First-principles data

According to r2SCAN+rVV10, Na4Sn3S8 [C2/c] has a bulk elastic modulus of 33 GPa.